DFT results

PBEsol+D3(BJ) predicts that rhombohedral ZnCaAsI (R-3m, #166) has a lowest optical phonon at the zone centre (negative if imaginary) of 32.41 cm⁻¹.

PBEsol predicts that tetragonal Zr4PtCu intermetallic (I422, #97) has a lowest optical phonon at the zone centre (negative if imaginary) of 105.1 cm⁻¹, a resistivity from phonons at 300 K (in the basal plane) of 72.90 μΩ cm, a resistivity from phonons at 300 K (along c) of 49.05 μΩ cm, an electron-phonon coupling constant λ of 0.559 and an electrons' mean free path at 300 K of 2.425 nm.

vdW-DF3-opt2 predicts that PtS2Cl2 (C2/m) (+2.4% uniaxial strain along [010]) has a lowest optical phonon at the zone centre (negative if imaginary) of 99.93 cm⁻¹.

PET-MAD-S 1.6 (machine-learned potential) gives orthorhombic Nb5Al3 intermetallic (Cmmm, #65) (cell parameters taken from Nb5In3) a lowest optical phonon at the zone centre (negative if imaginary) of 119.3 cm⁻¹.

PBEsol predicts that stannite HgCu2GeTe4 (I-42m, #121) (cell parameters taken from Cu2HgSnTe4) has a lowest optical phonon at the zone centre (negative if imaginary) of 39.72 cm⁻¹.

r²SCAN gives monoclinic copper indium gallium oxide (Cu2InGaO4) (P2/m, #10) a lowest optical phonon at the zone centre (negative if imaginary) of 57.32 cm⁻¹, a mean lattice thermal conductivity at 300 K of 17.22 W/(m K) and a mean lattice thermal conductivity at 300 K with a single isotope of each element of 17.50 W/(m K).

PBEsol predicts that In4Ga2As3Sb3 (P3m1) has a lowest optical phonon at the zone centre (negative if imaginary) of 23.89 cm⁻¹.

PET-OMat-S+D3(BJ) (machine-learned potential) gives tetragonal indium gallium arsenide (InGa4As5) (I-4m2, #119) a lowest optical phonon at the zone centre (negative if imaginary) of 44.31 cm⁻¹, a mean lattice thermal conductivity at 300 K of 15.56 W/(m K), a lattice thermal conductivity across the c axis at 300 K of 17.92 W/(m K) and a mean lattice thermal conductivity at 300 K with a single isotope of each element of 15.70 W/(m K).

PET-OMAD-S (machine-learned potential) predicts that monoclinic SnSi6CGe6 (Cm, #8) has a lowest optical phonon at the zone centre (negative if imaginary) of 47.95 cm⁻¹.

PET-MAD-S 1.6 (machine-learned potential) predicts that hexagonal vanadium zinc nitride (V3ZnN2) (P63/mmc, #194) has a lowest optical phonon at the zone centre (negative if imaginary) of 65.98 cm⁻¹.

HSE06 predicts that Zr4Pt2CN (P-3m1) has a lowest optical phonon at the zone centre (negative if imaginary) of 63.83 cm⁻¹.

PBEsol predicts that MgAl3O (Pm-3m) has a lowest optical phonon at the zone centre (negative if imaginary) of -299.1 cm⁻¹.

PBEsol gives tetragonal Zn4BaGe2Si (P4/mmm, #123) a lowest optical phonon at the zone centre (negative if imaginary) of 40.72 cm⁻¹, a resistivity from phonons at 300 K (in the basal plane) of 29.82 μΩ cm, a resistivity from phonons at 300 K (along c) of 38.99 μΩ cm, an electron-phonon coupling constant λ of 0.448 and an electrons' mean free path at 300 K of 7.570 nm.

PBEsol gives BiSbV2O8 (P2) a lowest optical phonon at the zone centre (negative if imaginary) of 31.97 cm⁻¹, a mean electronic relative permittivity of 4.823 and a long-wavelength refractive index (mean over directions) of 2.196.

SevenNet-l3i5 (machine-learned potential) gives monoclinic cesium vanadium sulfide (CsVS2) (C2/c, #15) (uniaxial ε_[010] = -3%, ε_⊥ = 0) a lowest optical phonon at the zone centre (negative if imaginary) of 36.15 cm⁻¹.

PBEsol predicts that tetragonal magnesium mercury telluride (MgHgTe2) (P-4m2, #115) ((001)-plane biaxial strain: +1%, cell clamped out of plane) has a lowest optical phonon at the zone centre (negative if imaginary) of 31.92 cm⁻¹.

PBEsol gives trigonal indium gallium nitride (InGaN2) (P3m1, #156) ([0001] axis strained uniaxially by -2%) a lowest optical phonon at the zone centre (negative if imaginary) of 105.7 cm⁻¹.

PBEsol predicts that orthorhombic Ag9Zn intermetallic (Pmmm, #47) has a lowest optical phonon at the zone centre (negative if imaginary) of 25.36 cm⁻¹.

PET-MAD-S 1.6 (machine-learned potential) predicts that orthorhombic SrCaMg4Si2Sn2 (Amm2, #38) (cell parameters taken from SrCaMg4Ga2Sn2) has a lowest optical phonon at the zone centre (negative if imaginary) of 75.20 cm⁻¹.

PET-OMat-S (machine-learned potential) gives tetragonal VPtGa2 intermetallic (P4/mmm, #123) a lowest optical phonon at the zone centre (negative if imaginary) of 51.20 cm⁻¹.

MACE-MPA-0 (machine-learned potential) gives cubic vanadium iron cobalt silicide (VFeCoSi) (F-43m, #216) a lowest optical phonon at the zone centre (negative if imaginary) of 200.1 cm⁻¹.

r²SCAN predicts that trigonal SnSiGe2 (P3m1, #156) has a lowest optical phonon at the zone centre (negative if imaginary) of 36.26 cm⁻¹.

PET-MAD-S 1.6 (machine-learned potential) predicts that cubic Au3SbSe4 (P-43m, #215) has a lowest optical phonon at the zone centre (negative if imaginary) of -53.15 cm⁻¹.

PBEsol predicts that rhombohedral Hf2CSe (R-3m, #166) has a lowest optical phonon at the zone centre (negative if imaginary) of 137.2 cm⁻¹, a resistivity from phonons at 300 K (in the basal plane) of 24.03 μΩ cm, a resistivity from phonons at 300 K (along c) of 194.3 μΩ cm, an electron-phonon coupling constant λ of 0.232 and an electrons' mean free path at 300 K of 9.842 nm.